DFT-LDA run on orthorhombic CrIn2Se2S2 (Imma, No. 74), alternating spin-up and spin-down (110) planes (remark: doubtful: it includes the strain energy of another functional's geometry) finished: E − E(FM start) = 51.62 meV per Cr atom